DFT results

[HSE06] Tl2CuPdCl6 in I4/mmm, tetragonal: calculated band gap = 0.00 eV